Within DFT-r2SCAN, LiCu2PSe4 (I-42m) is found to have a density of 4.70 g/cm^3 and an E_coh of 3.30 eV atom⁻¹.